Formula & Symmetry & Method & Constant-volume heat capacity (Cv, 50 K) [J/(mol K)] & Constant-volume heat capacity (Cv, 100 K) [J/(mol K)] & Constant-volume heat capacity (Cv, 200 K) [J/(mol K)] & Constant-volume heat capacity (Cv, 298 K) [J/(mol K)] & Constant-volume heat capacity (Cv, 600 K) [J/(mol K)] & Constant-volume heat capacity (Cv, 1000 K) [J/(mol K)] & observed \\
\hline
monoclinic Y$_2$O$_3$ & - & DFT-r2SCAN & 14.5 & 42.0 & 82.5 & 101.0 & 118.0 & 122.0 & Y2O3 (Ia-3): heat capacity = 102 J/(mol K) (298 K) \\
BiPdSbO$_6$ & P312 & DFT-r2SCAN & 31.5 & 72.0 & 133.2 & 170.1 & 207.9 & 217.8 & - \\
EuBi$_2$O$_4$Br & P4/mmm & DFT-r2SCAN & 52.8 & 97.6 & 149.6 & 172.8 & 192.0 & 196.8 & - \\
FeV$_2$Se$_4$ & Cm & DFT-r2SCAN & 46.9 & 109.9 & 153.3 & 164.5 & 172.2 & 173.6 & - \\
LiSiBO$_4$ & I-4 & DFT-r2SCAN & 5.6 & 25.2 & 67.2 & 98.0 & 144.9 & 162.4 & - \\
SrHBr & P4/nmm & DFT-r2SCAN & 25.8 & 41.4 & 49.8 & 56.1 & 67.5 & 71.7 & - \\
hexagonal Dy(OH)$_3$ & - & DFT-r2SCAN & 14.0 & 40.6 & 84.0 & 108.5 & 136.5 & 147.7 & - \\
SnGe$_2$O$_4$ & P4$_2$/mbc & DFT-r2SCAN & 25.9 & 63.7 & 114.8 & 140.7 & 164.5 & 170.8 & - \\
La$_2$Sn$_2$O$_7$ pyrochlore & - & DFT-r2SCAN & 35 & 95 & 178 & 219 & 257 & 268 & - \\
ordered TiGe$_{0.125}$Si$_{0.875}$ & P-1 & DFT-r2SCAN & 3.6 & 16.8 & 35.2 & 42.2 & 47.8 & 49.2 & - \\
C4H6CoO6 & P21/c & r2SCAN+U+rVV10 & 34 & 83 & 143 & 187 & 282 & 343 & - \\
trigonal GeSb$_4$Te$_7$ & - & r2SCAN+rVV10 & 178 & 258 & 288 & 294 & 298 & 299 & - \\
La3FeInS7 & P63 & DFT-r2SCAN & 89 & 182 & 257 & 278 & 294 & 298 & - \\
Hf$_2$Pd$_2$GaSb & I-42d & DFT-r2SCAN & 48.6 & 105.0 & 136.2 & 143.4 & 148.2 & 148.8 & - \\
Hf3ZrO8 & P1 & DFT-r2SCAN & 30 & 86 & 176 & 226 & 276 & 290 & - \\
Ba$_2$OBr$_2$ & Ibam & r2SCAN+rVV10 & 62.5 & 92.5 & 112.0 & 118.5 & 123.0 & 124.0 & - \\
BiFeIn$_2$O$_6$ & R3 & r2SCAN+U & 37 & 94 & 170 & 205 & 237 & 245 & - \\
Ni$_2$MnPtO$_8$ & P2/m & r2SCAN+U & 19 & 72 & 167 & 221 & 275 & 290 & - \\
CdInAsS & R3m & r2SCAN+rVV10 & 36.4 & 64.4 & 87.6 & 94.0 & 98.4 & 99.2 & - \\
Mg$_3$MnO$_4$ & Pmmm & r2SCAN+U & 7.2 & 44.0 & 117.6 & 154.4 & 186.4 & 194.4 & - \\
CuPtF$_6$ & Cc & DFT-r2SCAN & 31.2 & 78.4 & 136.0 & 163.2 & 188.8 & 195.2 & - \\
Zr$_2$TlC MAX phase & - & DFT-r2SCAN & 25.6 & 51.2 & 75.2 & 85.6 & 95.6 & 98.0 & - \\
NaH$_2$AsO$_4$·H$_2$O & P2$_1$/m & r2SCAN+rVV10 & 31 & 72 & 121 & 153 & 205 & 232 & - \\
MoC$_4$O$_4$F$_6$ & P-1 & r2SCAN+U+rVV10 & 61 & 112 & 180 & 225 & 306 & 344 & - \\
ScGaTeO$_6$ & P-31c & DFT-r2SCAN & 14.4 & 52.2 & 121.5 & 162.0 & 205.2 & 216.9 & - \\
ordered Mg$_{0.8}$Hg$_{0.2}$S & R3m & DFT-r2SCAN & 11.0 & 23.6 & 39.0 & 44.4 & 48.4 & 49.4 & - \\
YPtSb & F-43m & DFT-r2SCAN & 29.7 & 55.8 & 69.0 & 72.3 & 74.1 & 74.7 & - \\
HgIn4P4S & R3m & r2SCAN+rVV10 & 82 & 140 & 205 & 227 & 243 & 247 & - \\
Li$_2$TaO$_3$ & C2/m & DFT-r2SCAN & 13.2 & 41.4 & 90.0 & 115.2 & 139.2 & 145.8 & - \\
Ba$_3$CrN$_3$ & P6$_3$/m & DFT-r2SCAN & 53.2 & 95.2 & 130.9 & 147.0 & 165.2 & 170.8 & - \\
ZnWN$_2$ & P6$_3$mc & DFT-r2SCAN & 11.2 & 30.0 & 56.0 & 72.4 & 90.8 & 96.4 & - \\
CaFe$_2$P$_2$ & I4/mmm & DFT-r2SCAN & 21.0 & 58.5 & 97.5 & 111.0 & 121.0 & 123.5 & - \\